Simulation summary

Calculations on orthorhombic BaPt2Ga4 [Immm, No. 71] with PBEsol+SOC yield a resistivity temperature coefficient α at 300 K of 0.35 % per K, a specific electrical resistance at 77 K of 3.4 micro-ohm cm, a lowest 8 nm nanowire resistivity among the three axes at 300 K of 21 micro-ohm cm, a 300 K current-weighted mean free path of conduction electrons of 9.3 nm, a Drude relaxation time at 300 K of 12 fs and an electron thermal conductivity ke at 300 K (WF law) of 39 W/m·K.

Calculations on orthorhombic RbOCN [Ima2, No. 46] with HSE yield a computed band gap of 6.16 eV.